Simulation summary

Task: estimate the HSE06 result for Ag2MgCa in C2/m, No. 12.
Answer: DOS near EF (about ±0.4 eV) 0.413 states/eV per atom

Task: estimate the rev-vdW-DF2 result for NbTa2Sb in P42/mmc, No. 131.
Answer: DOS near EF (about ±0.4 eV) 0.585 states/eV per atom